La2CoSb3 [Pnma] / r2SCAN+rVV10 / unit cell volume: 689.5 Å³ / number of formula units Z: 4
YSc2AlN4 [C2/m] / PET-OMAD-S (machine-learned potential) / volume of the unit cell: 181.3 Å³ / number of formula units Z: 2 / volume per atom: 11.33 Å³
BaAuIn2 [Cmcm] / DFT (r2SCAN) / unit-cell volume: 459.2 Å³ / number of formula units Z: 4 / volume per atom: 28.70 Å³
Fe2HfGe [Fm-3m] / DFT (r2SCAN) / volume of the unit cell (Z = 4): 209.4 Å³
Ag2AlBSe4 [I-4] / DFT (r2SCAN) / volume of the conventional unit cell: 349.0 Å³ / number of formula units Z: 2
Ag4AlGa3Te8 [P1] / hybrid DFT (HSE06) / unit-cell volume: 487.5 Å³ / number of atoms in the cell: 16
ZrSiO4 (zirconium silicate) [P4/nbm] / rigid-ion Morse (force field) / unit-cell volume: 118.4 Å³ / number of atoms in the cell: 12 / volume per atom: 9.864 Å³
Hf4O7Te [Pmm2] / DFT-PBEsol / cell volume V: 166.9 Å³ / number of formula units Z: 1
WVO4 [Pna21] / PBE+U / unit cell volume (Z = 4): 270.2 Å³
BaZnF4 [Cmc21] / PBE0 / unit-cell volume (24 atoms): 364.8 Å³
Ruddlesden-Popper strontium orthotitanate / hybrid DFT (HSE06) / unit cell volume (14 atoms): 189.0 Å³
W2TiSiC4 [P3m1] / HISS / unit cell volume (Z = 1): 95.80 Å³ / volume per atom: 11.98 Å³
PtPdGeSi [Pmc21] / SevenNet-0 (machine-learned potential) / unit cell volume: 128.3 Å³ / number of atoms in the cell: 8
YNiZn [P-62m] / DFT (r2SCAN) / cell volume (Z = 3): 158.6 Å³
CaCdGeSe3 [P-6] / PET-OMat-S (machine-learned potential) / volume of the unit cell: 165.3 Å³ / number of atoms in the cell: 6
YSO [P1] / DFT-PBEsol / unit cell volume (12 atoms): 208.3 Å³
wurtzite gallium phosphide / MACE-MPA-0 (machine-learned potential) / volume of the conventional unit cell: 83.96 Å³ / number of formula units Z: 2
ordered Sc0.5Al0.5N [P4/mmm] / PET-MAD-S 1.6+D3(BJ) (machine-learned potential) / cell volume V: 39.33 Å³ / number of atoms in the cell: 4
CrSb3(PO4)6 [R3] / r2SCAN+U / cell volume (hexagonal axes): 1325 Å³ / number of atoms in the cell: 102
Ti5MnFe4Pt2 [P4/mmm] / DFT-PBE / unit cell volume (Z = 1): 164.6 Å³ / volume per atom: 13.72 Å³
ZnHgSeTe [R3m] / PET-OMat-S (machine-learned potential) / volume of the unit cell (hexagonal axes): 361.7 Å³ / number of atoms in the cell: 12 / volume per atom: 30.14 Å³
Ta3VAu2 [P1] / PET-MAD-S 1.6 (machine-learned potential) / conventional cell volume (Z = 1): 101.5 Å³
Li4HF3 [Pm-3m] / DFT (r2SCAN) / unit-cell volume: 63.09 Å³ / number of atoms in the cell: 8
AuCl (gold(I) chloride) [I41/amd] / DFT (LDA) / conventional cell volume (16 atoms): 365.3 Å³ / volume per atom: 22.83 Å³